{"compound": "HfSnS4", "space_group": "P2/m", "method": "r2SCAN+rVV10", "field gradient Vzz (Hf) [×10²¹ V/m²]": 8.09, "field gradient's asymmetry (Hf)": 0.29, "quadrupole coupling size (Hf) [MHz]": 659, "highest NQR line (Hf) [MHz]": 140, "field gradient Vzz (Sn) [×10²¹ V/m²]": 5.71, "field gradient's asymmetry (Sn)": 0.11}
{"compound": "BaRh2Ge2", "space_group": "P21/c", "method": "r²SCAN", "field gradient Vzz (Ba) [×10²¹ V/m²]": 7.69, "field gradient's asymmetry (Ba)": 0.97, "quadrupole coupling size (Ba) [MHz]": 43.9, "highest NQR line (Ba) [MHz]": 25.2}
{"compound": "C13H8CuF3N2Se", "space_group": "C2/m", "method": "r2SCAN+rVV10", "field gradient Vzz (N) [×10²¹ V/m²]": -7.18, "field gradient's asymmetry (N)": 0.15, "quadrupole coupling size (N) [MHz]": 3.55, "highest NQR line (N) [MHz]": 2.79, "field gradient Vzz (Cu) [×10²¹ V/m²]": 2.91, "field gradient's asymmetry (Cu)": 0.20}
{"compound": "Na3Sc2V3O12", "space_group": "Ia-3d", "method": "r²SCAN", "field gradient Vzz (Na) [×10²¹ V/m²]": -0.42, "field gradient's asymmetry (Na)": 0.13, "quadrupole coupling size (Na) [MHz]": 1.07, "highest NQR line (Na) [MHz]": 0.534, "field gradient Vzz (Sc) [×10²¹ V/m²]": 1.49, "field gradient's asymmetry (Sc)": 0.00}
{"compound": "Zr4SiN2", "space_group": "Cmcm", "method": "r²SCAN", "field gradient Vzz (Si) [×10²¹ V/m²]": -1.58, "field gradient's asymmetry (Si)": 0.73, "field gradient Vzz (N) [×10²¹ V/m²]": -1.49, "field gradient's asymmetry (N)": 0.80, "quadrupole coupling size (N) [MHz]": 0.737, "highest NQR line (N) [MHz]": 0.699}
{"compound": "Cs2SrCaAs2", "space_group": "P-4m2", "method": "r2SCAN+rVV10", "field gradient Vzz (As) [×10²¹ V/m²]": -4.46, "field gradient's asymmetry (As)": 0.09, "quadrupole coupling size (As) [MHz]": 33.6, "highest NQR line (As) [MHz]": 16.8}
{"compound": "Nb2Ga", "space_group": "I4/mcm", "method": "r²SCAN", "field gradient Vzz (Nb) [×10²¹ V/m²]": -3.72, "field gradient's asymmetry (Nb)": 0.73, "quadrupole coupling size (Nb) [MHz]": 28.8, "highest NQR line (Nb) [MHz]": 4.58, "field gradient Vzz (Ga) [×10²¹ V/m²]": 6.83, "field gradient's asymmetry (Ga)": 0.00}
{"compound": "KTl2UCl6", "space_group": "C2/m", "method": "r2SCAN+U", "field gradient Vzz (K) [×10²¹ V/m²]": -0.87, "field gradient's asymmetry (K)": 0.34, "quadrupole coupling size (K) [MHz]": 1.27, "highest NQR line (K) [MHz]": 0.647, "field gradient Vzz (Tl) [×10²¹ V/m²]": -4.33, "field gradient's asymmetry (Tl)": 0.73}
{"compound": "Ca8BiAs5", "space_group": "I-4", "method": "r2SCAN+rVV10", "field gradient Vzz (Bi) [×10²¹ V/m²]": 13.8, "field gradient's asymmetry (Bi)": 0.00, "quadrupole coupling size (Bi) [MHz]": 141, "highest NQR line (Bi) [MHz]": 23.5}
{"compound": "La4AuSn", "space_group": "P21/m", "method": "r²SCAN", "field gradient Vzz (Sn) [×10²¹ V/m²]": 2.56}
{"compound": "C6H9ClINO", "space_group": "P21/c", "method": "r2SCAN+rVV10", "field gradient Vzz (O) [×10²¹ V/m²]": -14.0, "field gradient's asymmetry (O)": 0.76, "quadrupole coupling size (O) [MHz]": 8.68, "highest NQR line (O) [MHz]": 2.39, "field gradient Vzz (N) [×10²¹ V/m²]": 2.81, "field gradient's asymmetry (N)": 0.64}
{"compound": "BaPtCl6", "space_group": "C2/c", "method": "r2SCAN+rVV10", "field gradient Vzz (Ba) [×10²¹ V/m²]": -2.93, "field gradient's asymmetry (Ba)": 0.38, "quadrupole coupling size (Ba) [MHz]": 16.7, "highest NQR line (Ba) [MHz]": 8.57}
{"compound": "Sr8In2Al", "space_group": "Immm", "method": "r²SCAN", "field gradient Vzz (In) [×10²¹ V/m²]": -5.71, "field gradient's asymmetry (In)": 0.08, "quadrupole coupling size (In) [MHz]": 107, "highest NQR line (In) [MHz]": 17.8, "field gradient Vzz (Al) [×10²¹ V/m²]": -1.07, "field gradient's asymmetry (Al)": 0.44}
{"compound": "EuPdCuP2", "space_group": "I-4m2", "method": "r²SCAN", "field gradient Vzz (Eu) [×10²¹ V/m²]": -1.76, "field gradient's asymmetry (Eu)": 0.00, "quadrupole coupling size (Eu) [MHz]": 38.4, "highest NQR line (Eu) [MHz]": 11.5, "field gradient Vzz (Cu) [×10²¹ V/m²]": 0.31, "field gradient's asymmetry (Cu)": 0.00}
{"compound": "MgAg6Ga2", "space_group": "C2/m", "method": "r²SCAN", "field gradient Vzz (Mg) [×10²¹ V/m²]": -0.25, "field gradient's asymmetry (Mg)": 0.52, "quadrupole coupling size (Mg) [MHz]": 1.18, "highest NQR line (Mg) [MHz]": 0.339, "field gradient Vzz (Ga) [×10²¹ V/m²]": 1.08, "field gradient's asymmetry (Ga)": 0.70}
{"compound": "Sc2NiZn", "space_group": "P4/mmm", "method": "r²SCAN", "field gradient Vzz (Sc) [×10²¹ V/m²]": 0.05, "field gradient's asymmetry (Sc)": 0.00, "quadrupole coupling size (Sc) [MHz]": 0.247, "highest NQR line (Sc) [MHz]": 0.053, "field gradient Vzz (Ni) [×10²¹ V/m²]": -0.40, "field gradient's asymmetry (Ni)": 0.00}
{"compound": "AmV(PO4)2", "space_group": "C2/m", "method": "r2SCAN+U", "field gradient Vzz (V) [×10²¹ V/m²]": 7.96, "field gradient's asymmetry (V)": 0.49, "quadrupole coupling size (V) [MHz]": 10.0, "highest NQR line (V) [MHz]": 2.09, "field gradient Vzz (P) [×10²¹ V/m²]": -1.66, "field gradient's asymmetry (P)": 0.26}
{"compound": "Ta4W3Fe", "space_group": "Pmmm", "method": "r²SCAN", "field gradient Vzz (Fe) [×10²¹ V/m²]": 1.46, "field gradient's asymmetry (Fe)": 0.25}
{"compound": "Mg6In2Ga", "space_group": "P-62m", "method": "r²SCAN", "field gradient Vzz (In) [×10²¹ V/m²]": 14.3, "field gradient's asymmetry (In)": 0.00, "quadrupole coupling size (In) [MHz]": 267, "highest NQR line (In) [MHz]": 44.6, "field gradient Vzz (Ga) [×10²¹ V/m²]": 6.42, "field gradient's asymmetry (Ga)": 0.00}
{"compound": "Ca3YGa4", "space_group": "P4/mmm", "method": "r²SCAN", "field gradient Vzz (Y) [×10²¹ V/m²]": 3.14, "field gradient's asymmetry (Y)": 0.00}
{"compound": "Sc7Co2Te2", "space_group": "Imm2", "method": "r²SCAN", "field gradient Vzz (Co) [×10²¹ V/m²]": 6.80, "field gradient's asymmetry (Co)": 0.41, "quadrupole coupling size (Co) [MHz]": 69.0, "highest NQR line (Co) [MHz]": 14.5}
{"compound": "KCd4Sb3", "space_group": "R-3m", "method": "r2SCAN+rVV10", "field gradient Vzz (K) [×10²¹ V/m²]": -0.43, "field gradient's asymmetry (K)": 0.00, "quadrupole coupling size (K) [MHz]": 0.622, "highest NQR line (K) [MHz]": 0.311}
{"compound": "ScTi2ZnN", "space_group": "P4/mmm", "method": "r²SCAN", "field gradient Vzz (N) [×10²¹ V/m²]": 0.58, "field gradient's asymmetry (N)": 0.00, "quadrupole coupling size (N) [MHz]": 0.286, "highest NQR line (N) [MHz]": 0.215}
{"compound": "AsOCl", "space_group": "P21/c", "method": "r2SCAN+rVV10", "field gradient Vzz (As) [×10²¹ V/m²]": -25.2, "field gradient's asymmetry (As)": 0.02, "quadrupole coupling size (As) [MHz]": 190, "highest NQR line (As) [MHz]": 94.8, "field gradient Vzz (O) [×10²¹ V/m²]": 12.1, "field gradient's asymmetry (O)": 0.54}
{"compound": "Pt9GaSn2", "space_group": "P4/mmm", "method": "r²SCAN", "field gradient Vzz (Ga) [×10²¹ V/m²]": -0.85, "field gradient's asymmetry (Ga)": 0.00, "quadrupole coupling size (Ga) [MHz]": 3.49, "highest NQR line (Ga) [MHz]": 1.75, "field gradient Vzz (Sn) [×10²¹ V/m²]": 1.17, "field gradient's asymmetry (Sn)": 0.00}
{"compound": "Sc3AgC", "space_group": "R-3c", "method": "r²SCAN", "field gradient Vzz (Sc) [×10²¹ V/m²]": -9.67, "field gradient's asymmetry (Sc)": 0.03, "quadrupole coupling size (Sc) [MHz]": 51.5, "highest NQR line (Sc) [MHz]": 11.0, "field gradient Vzz (Ag) [×10²¹ V/m²]": -6.39, "field gradient's asymmetry (Ag)": 0.00}
{"compound": "FeSbO2Br", "space_group": "P21", "method": "r2SCAN+U+rVV10", "field gradient Vzz (Fe) [×10²¹ V/m²]": 16.8, "field gradient's asymmetry (Fe)": 0.45, "field gradient Vzz (Sb) [×10²¹ V/m²]": -29.3, "field gradient's asymmetry (Sb)": 0.14, "quadrupole coupling size (Sb) [MHz]": 384, "highest NQR line (Sb) [MHz]": 115}
{"compound": "Mg5Pd6P", "space_group": "Cmmm", "method": "r²SCAN", "field gradient Vzz (P) [×10²¹ V/m²]": -0.97, "field gradient's asymmetry (P)": 0.37}
{"compound": "TiTa2B2", "space_group": "P4/mbm", "method": "r²SCAN", "field gradient Vzz (Ti) [×10²¹ V/m²]": 1.72, "field gradient's asymmetry (Ti)": 0.00, "quadrupole coupling size (Ti) [MHz]": 10.2, "highest NQR line (Ti) [MHz]": 2.20, "field gradient Vzz (Ta) [×10²¹ V/m²]": 8.21, "field gradient's asymmetry (Ta)": 0.66}
{"compound": "Rb4PdSi2O7", "space_group": "P-1", "method": "r²SCAN", "field gradient Vzz (Si) [×10²¹ V/m²]": -3.94, "field gradient's asymmetry (Si)": 0.38}
{"compound": "Cu2NiO3", "space_group": "Pmmn", "method": "r2SCAN+U", "field gradient Vzz (Cu) [×10²¹ V/m²]": -7.79, "field gradient's asymmetry (Cu)": 0.28, "quadrupole coupling size (Cu) [MHz]": 41.4, "highest NQR line (Cu) [MHz]": 21.0, "field gradient Vzz (Ni) [×10²¹ V/m²]": -4.02, "field gradient's asymmetry (Ni)": 0.14}
{"compound": "NaPuSn2Cl8", "space_group": "P-1", "method": "r2SCAN+U", "field gradient Vzz (Na) [×10²¹ V/m²]": 0.30, "field gradient's asymmetry (Na)": 0.95, "quadrupole coupling size (Na) [MHz]": 0.750, "highest NQR line (Na) [MHz]": 0.428, "field gradient Vzz (Sn) [×10²¹ V/m²]": -10.8, "field gradient's asymmetry (Sn)": 0.14}